Simulation summary

## magnesium silicon phosphide (space group Pna2$_{1}$)
PET-OMAD-S (machine-learned potential) results
unit cell volume: 333.6 Å³
number of formula units Z: 4

## epsilon-indium monoselenide
r2SCAN+D3(BJ) results
cell volume V: 236.6 Å³
number of formula units Z: 4

## AlAu$_{2}$CoO$_{4}$ (space group P$\bar{3}$m1)
r2SCAN meta-GGA results
unit cell volume: 88.32 Å³
number of atoms in the cell: 8

## AlNb$_{3}$Ru$_{6}$Ti$_{2}$ (space group Immm)
MACE-MPA-0 (machine-learned potential) results
unit cell volume (Z = 2): 362.0 Å³